According to r2SCAN meta-GGA, Cr3MnGa2 in P4mm, #99 has a magnetization of 0.073 T and a spin polarization at the Fermi level of -12 %.